At the r²SCAN with HSE06 band edges level, the Cr₃Si/Si(100) contact, with Ag segregation (remark: this method failed its lab check) shows an electron injection barrier of 0.59 eV and a hole injection barrier of 0.53 eV.

According to r²SCAN, Ho₄Co₃Ga₁₆ (space group P4/mmm) has a formation energy per atom of -0.52 eV atom⁻¹.